Simulation summary

Within band alignment (HSE06, as a correction to r2SCAN+rVV10), the (1 1 0) Ga2SiO5 surface (Pnnm) (against: GaAs) is found to have a barrier for electrons from GaAs by HSE06 at the most stable face of -1.11 eV, a barrier for holes from GaAs by HSE06 at the most stable face of 4.82 eV and a limiting barrier from GaAs by HSE06 of -1.11 eV.